orthorhombic V₃BeN (space group Cmcm) | DFT (r2SCAN) | magnetic moment per formula unit: 0.00 μB
tetragonal CaLaCo₄As₄ (space group P4/mmm) | vdW-DF2 | magnetic moment: 2.56 μB per formula unit
hexagonal La₂Co₂I (space group P6₃/mmc) | r2SCAN+rVV10 (remark: the magnetic order is undecided) | total spin moment: 2.49 μB per formula unit
triclinic Mg₃Be₂Si₅N₁₀ (space group P1) | DFT (r2SCAN) | magnetic moment: 0.00 μB per formula unit
Li2CaAs2 (space group I4/mmm) | r2SCAN+rVV10 | net moment: 0.00 μB per formula unit
CuAu-ordered InAlAs₂ (space group P-4m2) | hybrid DFT (HSE06) | total spin moment: 0.00 μB/formula unit
La4PdCoO8 (space group C2/m) | DFT (r2SCAN) (remark: another spin order may be lower) | net moment per formula unit: 2.85 μB
monoclinic V₄Co₃Pd₃ (space group Pm) | DFT (r2SCAN) (remark: another spin order may be lower) | magnetic moment per formula unit: 5.51 μB